First-principles data

According to r2SCAN shifted to the HSE06 gap + SOC, Bi1 La1 O3 (No. 62) has an index of refraction along a at a wavelength of 589 nm of 2.24, a refractive index for 589 nm light polarised parallel to the b-axis of 2.29 and an index of refraction for c-polarized light (589 nm) of 2.35.
According to r2SCAN+U shifted to the HSE06 gap, Mn1 O4 Ti1 (No. 13) has a 589 nm refractive index along an indicatrix axis inclined at 34° to a of 2.72, a refractive index for 589 nm light polarised parallel to the b-axis of 2.76 and a n (λ = 589 nm, E at 35° to c) of 2.89.
At the r2SCAN shifted to the HSE06 gap level, beta-NaN3 shows a RI at 589 nm (polarization ⊥ c) of 1.39 and an index of refraction for c-polarized light (589 nm) of 2.30. Experiment gives it a refractive index of 1.38 (in the basal plane) and a refractive index of 1.52 (along c).
At the r2SCAN+U shifted to the HSE06 gap level, Cr1 Cu1 O6 Sb1 (No. 102) shows a RI at 589 nm (polarization ⊥ c) of 3.05 and an index of refraction for c-polarized light (589 nm) of 3.27.
According to r2SCAN shifted to the HSE06 gap + SOC, BiP3O9 (C2221) has an index of refraction along a at a wavelength of 589 nm of 1.76, a refractive index for 589 nm light polarised parallel to the b-axis of 1.76 and an index of refraction for c-polarized light (589 nm) of 1.75.
According to r2SCAN shifted to the HSE06 gap, Tl2RuOF5 (I4mm) has a RI at 589 nm (polarization ⊥ c) of 1.92 and an index of refraction for c-polarized light (589 nm) of 2.03.
According to r2SCAN+rVV10 shifted to the HSE06 gap, As1 Te2 Tl1 (No. 160) has a RI at 589 nm (polarization ⊥ c) of 6.76 and an index of refraction for c-polarized light (589 nm) of 5.66.
According to r2SCAN+rVV10 shifted to the HSE06 gap, Br6 Cd1 In2 Sn1 (No. 99) has a RI at 589 nm (polarization ⊥ c) of 2.43 and an index of refraction for c-polarized light (589 nm) of 2.55.
At the r2SCAN+rVV10 shifted to the HSE06 gap level, C11H10BF2IN2 (No. 2) shows a 589 nm refractive index along an indicatrix axis inclined at 25° to a of 1.65, a real part of the refractive index at 589 nm with the electric field 17° off the b axis of 1.94 and a n (λ = 589 nm, E at 36° to c) of 3.37.
According to r2SCAN+rVV10 shifted to the HSE06 gap, C6H9Cl3N2O5Sn (No. 2) has a 589 nm refractive index along an indicatrix axis inclined at 42° to a of 1.61, a real part of the refractive index at 589 nm with the electric field 41° off the b axis of 1.67 and a n (λ = 589 nm, E at 28° to c) of 1.76.
At the r2SCAN shifted to the HSE06 gap level, RaPb(SO4)2 (Pmc21) shows an index of refraction along a at a wavelength of 589 nm of 1.79, a refractive index for 589 nm light polarised parallel to the b-axis of 1.80 and an index of refraction for c-polarized light (589 nm) of 1.80.
According to r2SCAN shifted to the HSE06 gap, Ca2NiH4 (C2/c) has a 589 nm refractive index along an indicatrix axis inclined at 53° to a of 2.54, a refractive index for 589 nm light polarised parallel to the b-axis of 2.72 and a n (λ = 589 nm, E at 32° to c) of 2.76.
At the r2SCAN shifted to the HSE06 gap level, C1 Ca1 N2 (No. 62) shows an index of refraction along a at a wavelength of 589 nm of 1.83, a refractive index for 589 nm light polarised parallel to the b-axis of 1.66 and an index of refraction for c-polarized light (589 nm) of 2.13.
According to r2SCAN+rVV10 shifted to the HSE06 gap, Au2 Cs1 Sb1 Se4 (No. 23) has an index of refraction along a at a wavelength of 589 nm of 3.22, a refractive index for 589 nm light polarised parallel to the b-axis of 3.19 and an index of refraction for c-polarized light (589 nm) of 2.90.
At the r2SCAN+rVV10 shifted to the HSE06 gap level, C6H9NO5S (No. 4) shows a RI at 589 nm (almost normal to the bc plane) of 1.59, a refractive index for 589 nm light polarised parallel to the b-axis of 1.73 and a n (λ = 589 nm, E at 3° to c) of 1.83.
At the r2SCAN+rVV10 shifted to the HSE06 gap level, Cs3 K1 O6 Te2 (No. 164) shows a RI at 589 nm (polarization ⊥ c) of 1.81 and an index of refraction for c-polarized light (589 nm) of 1.73.
At the r2SCAN+rVV10 shifted to the HSE06 gap level, LaMg3Bi3 (R-3) shows a RI at 589 nm (polarization ⊥ c) of 4.70 and an index of refraction for c-polarized light (589 nm) of 4.09.
According to r2SCAN shifted to the HSE06 gap, langasite-type Ca3Ga3TaSi2O14 has a RI at 589 nm (polarization ⊥ c) of 1.78 and an index of refraction for c-polarized light (589 nm) of 1.83.
According to r2SCAN+rVV10 shifted to the HSE06 gap, Ag1 Ba2 N1 (No. 160) has a RI at 589 nm (polarization ⊥ c) of 3.32 and an index of refraction for c-polarized light (589 nm) of 4.55.
At the r2SCAN+rVV10 shifted to the HSE06 gap level, Bi1 K4 Na2 P1 (No. 187) shows a RI at 589 nm (polarization ⊥ c) of 3.53 and an index of refraction for c-polarized light (589 nm) of 3.20.
At the r2SCAN+U shifted to the HSE06 gap level, Ce1 I6 Li2 Na1 (No. 146) shows a RI at 589 nm (polarization ⊥ c) of 1.89 and an index of refraction for c-polarized light (589 nm) of 1.88.
According to r2SCAN shifted to the HSE06 gap, Cd1 F8 Y2 (No. 12) has a 589 nm refractive index along an indicatrix axis inclined at 37° to a of 1.57, a n (λ = 589 nm, E at 17° to c) of 1.60 and a refractive index for 589 nm light polarised parallel to the b-axis of 1.60.
According to r2SCAN shifted to the HSE06 gap, Bi2 F1 In1 O4 (No. 12) has a RI at 589 nm (almost normal to the bc plane) of 2.31, a n (λ = 589 nm, E at 3° to c) of 2.37 and a refractive index for 589 nm light polarised parallel to the b-axis of 2.38.
According to r2SCAN+U+rVV10 shifted to the HSE06 gap, BaFeBr4 (I4122) has a RI at 589 nm (polarization ⊥ c) of 1.78 and an index of refraction for c-polarized light (589 nm) of 1.83.